Computed values

ReRb$_3$O$_5$ [P$\bar{1}$], (012) surface by DFT-r2SCAN (remark: perhaps lowered by a distortion) → surface energy 0.24 J/m2